Simulation summary

Formula, Space group, Case, Method, Mean hole mass in HSE06 [mₑ]
InCdAgS3, #9, carriers: holes, "HSE06 with spin-orbit coupling where it matters, averaged at 300 K, over all directions", 1.33
chalcopyrite silver aluminum selenide, -, carriers: both, "HSE06 with spin-orbit coupling where it matters, averaged at 300 K", 0.93
AlCdAgTe3, #8, -, "HSE06 with spin-orbit coupling where it matters, averaged at 300 K, over all directions", 0.39